Computed values

[rVV10] SnSeTe [P-3m1]: frequency of the lowest Γ-point optical mode (negative values denote imaginary frequencies) = 33.41 cm-1